Calculated properties

- CaCrF7 in Imma, orthorhombic, element: Li: r²SCAN+U calculated band gap after filling with lithium 1.32 eV
- AcSCl in Pnma: DFT-r2SCAN high-frequency dielectric constant ε_∞ (r2SCAN) 4.60
- PdAsP in Cc: r²SCAN+rVV10 D_calc 6.48 g/cm^3, energy above the convex hull of competing phases 38 meV atom⁻¹, cohesion energy 4.07 eV atom⁻¹
- NbHS2 in R3m, rhombohedral: perturbation theory (r²SCAN) clamped-ion permittivity ε_∞ used for AMSET transport calculations 9.3
- NaMg2Pd2Pt in P4/mmm, tetragonal, wavelength: 633, thickness: 10: r²SCAN, from the optical spectrum Drude plasma frequency 6.11 eV
- Sr2NiIrO6 in C2/m, monoclinic: DFT-r2SCAN D_calc 7.19 g/cm^3, cohesion energy 5.17 eV atom⁻¹
- PbFCl-type NdOCl: DFT-PBE E_f -3.0 eV atom⁻¹; vs experimental value: formation enthalpy = -241.7 kcal/mol (298 K)
- Tl2GeI4 in P-62m, hexagonal: DFT-HSE06 calculated direct gap E_g^dir 2.44 eV
- BaMg2PbSn in P4/nmm: r²SCAN+rVV10 volume 30 Å³ per atom
- cristobalite-type BAsO4: an optimally tuned hybrid (PBE-based, with a spin-orbit correction) calculated difference between the minimum direct gap and the fundamental gap with the optimally tuned hybrid functional 0.38 eV
- wurtzite BP, pressurized to 2 GPa: DFT-PBEsol m_h* (harmonic average over directions) 0.364 m0, Hill shear modulus 166.2 GPa, Hill-averaged Young's modulus 379.9 GPa, elastic stiffness constant C11 424.5 GPa, elastic stiffness constant C12 69.20 GPa; vs experimental value: BP (F-43m) at ambient pressure: shear modulus = 136 GPa, Young's modulus = 324 GPa
- LiMnSi2O6 in P2_1/c, monoclinic: r²SCAN+U largest site-resolved magnetic moment 3.30 Bohr magnetons, saturation magnetisation μ_0M_s 0.00 T, energy gain of the FM state over the most stable alternative spin configuration -1 meV per magnetic atom
- ScOCl in Pmmn, orthorhombic, temperature: 300: Boltzmann equation in PET-OMAD, on a structure that the potential relaxed and DFT didn't phonon mean free path at 50% cumulative lattice thermal conductivity at 300 K (BTE, machine-learning potential) 17.3 nm
- RbSrAlF6 in P3m1, trigonal: DFT-HSE06 calculated direct gap E_g^dir 8.90 eV, D_calc 3.84 g/cm^3, energy above the convex hull of competing phases 58 meV atom⁻¹
- AuCu3-type YIn3 in Pm-3m, cubic: DFT-PBE lowest optical-branch frequency at the BZ center (negative for an imaginary mode) 90.15 cm⁻¹
- TiMo2Al in P4/mmm, tetragonal: DFT-r2SCAN resistivity ρ at 300 K 19 μΩ cm
- BaZr(BO3)2 in R-3c: DFT-r2SCAN D_calc 4.37 g/cm^3, cohesion energy 6.89 eV atom⁻¹
- FePa2O6 in P42/mnm: r²SCAN+U (remark: the magnetic order is undecided) largest site-resolved magnetic moment 3.53 Bohr magnetons, saturation magnetisation μ_0M_s 0.00 T, energy gain of the FM state over the most stable alternative spin configuration 0.0 meV per magnetic atom
- Zr10Fe10Si10H9 in P-4, tetragonal, double counting: fixed, kelvin: 600: PBEsol+DMFT at 600 K with a fixed double counting relative DMFT spectral weight of the magnetic ions at the poorer gap edge (taken as 0 for no gap or a gap set by a wide band) 0.0 %
- marcasite-type OsP2 in Pnnm, orthorhombic, temperature: 300: Boltzmann equation in PET-OMAD (on a structure that the potential relaxed and DFT didn't) phonon mean free path at 50% cumulative lattice thermal conductivity at 300 K (BTE, machine-learning potential) 133.7 nm
- CaPbHgF6 in P3m1: DFT-r2SCAN calculated direct gap E_g^dir 3.40 eV
- InBN2 in P-4m2, tetragonal, +1% biaxial strain parallel to (001): PBEsol on HSE06 bands + spin-orbit coupling direction-averaged μ_e at 300 K 689.5 cm²/(V s), mean electron mobility in the plane of strain at 300 K 713.9 cm²/(V s), electron mobility perpendicular to the strained plane at 300 K 640.8 cm²/(V s), p-type carrier mobility at 300 K (orientational average) 85.22 cm²/(V s), average hole mobility in the strained plane at 300 K 87.84 cm²/(V s), μ_h,⊥ (⊥ to strained plane, T = 300 K) 79.97 cm²/(V s)
- K2Pd3Bi3 in P-6m2, hexagonal, nonmagnetic calculation: r²SCAN+rVV10 volume 30 Å³ per atom
- CePt4B in P6/mmm, hexagonal: DFT-PBE bulk elastic modulus 180 GPa